PdTm5Ge2 (#63) by DFT (r2SCAN) -> cell volume 755.2 Å³, number of atoms in the cell 32, volume per atom 23.60 Å³
Hg3STe2 (Cmc21) by DFT (r2SCAN) -> cell volume (24 atoms) 769.2 Å³
HfTa2Nb2 (R-3m) by DFT-PBEsol -> cell volume (hexagonal axes, 15 atoms) 273.4 Å³
BaSb (#189) by DFT-PBEsol -> cell volume 499.0 Å³, number of atoms in the cell 12
Sc4SiTe3 (#194) by DFT (r2SCAN) -> cell volume (Z = 2) 390.9 Å³
CaSrSb (#139) by DFT (r2SCAN) -> cell volume 415.0 Å³, number of atoms in the cell 12
ordered Ba0.5Sr0.25Ca0.25TiO3 (#139) by r2SCAN+rVV10 -> cell volume 484.5 Å³, number of atoms in the cell 40
NpSrK2F8 (#47) by DFT (r2SCAN) -> cell volume (12 atoms) 201.0 Å³
Sc3GaO (Pm-3m) by DFT-PBEsol -> cell volume 79.59 Å³, number of formula units Z 1
In3PAsSb (#8) by DFT-PBE -> cell volume 364.3 Å³, number of formula units Z 2
ordered Sn0.25Ge0.75Se (#12) by DFT (r2SCAN) -> cell volume (16 atoms) 376.7 Å³
zinc-blende CdSe (F-43m) by PBE+D3 -> cell volume 230.7 Å³, number of atoms in the cell 8
Ti2PdBa6O11 (#71) by DFT (r2SCAN) -> cell volume 640.0 Å³, number of atoms in the cell 40
FeKSSe (#9) by MACE-MPA-0 (machine-learned potential) (remark: not the ground state) -> cell volume (Z = 4) 403.8 Å³
CaNiO2 (Pmmn) by r2SCAN+U -> cell volume 94.24 Å³, number of atoms in the cell 8
low quartz (SiO2) by DFT (r2SCAN) -> cell volume (Z = 3) 113.6 Å³, volume per atom 12.62 Å³